First-principles data

Crystal, Symmetry, Functional, Result
AgCu2AsS4, Pmn21, HSE06, conventional cell volume 317.4 Å³; number of atoms in the cell 16
AgVS2, No. 12, PBEsol, conventional cell volume (Z = 2) 131.1 Å³